Computed values

Ti2Pb2K2O7 (space group P-3, trigonal) by r2SCAN meta-GGA → electron band mass 0.73 m0